Calculated properties

[r²SCAN with HSE06 band edges] Er3CuSnS7 [P63], Er on Cu's site: unpaired electrons outside 4f shells (charge +2) = 0.00, unpaired electrons outside 4f shells (charge +1) = 1, unpaired electrons outside 4f shells (charge 0) = 0.00
[r2SCAN meta-GGA] TiMoGaC [P63mc]: bulk modulus = 183 GPa
[HSE06 hybrid DFT] CaBiVO5 [Pbca], (001) surface, ending in O over O, from the bulk band edges: surface electron affinity = 3.08 eV
[r2SCAN meta-GGA] TaCo4B2 [Cmmm]: mean Bader charge (Ta) = 1.68 e, mean Bader charge (Co) = -0.03 e, mean Bader charge (B) = -0.77 e